DFT results

r2SCAN predicts that antiperovskite Ca3PbO has an electron density of states mass of 0.24 m_e, an effective density of conduction states at 300 K of 2.9e+18 per cm³, a distance to the next conduction band of 0.00 eV, a hole mass of 0.091 m_e, a hole density of states mass of 0.27 m_e and an effective density of valence states at 300 K of 3.6e+18 per cm³.

r2SCAN+U gives VP2O7 (space group P-1) an electron density of states mass of 6.8 m_e, an effective density of conduction states at 300 K of 4.5e+20 per cm³, a distance to the next conduction band of its spin of 0.00 eV, a distance to the conduction bottom of the other spin of 0.83 eV, a hole mass of 8.2 m_e and a hole density of states mass of 6.6 m_e.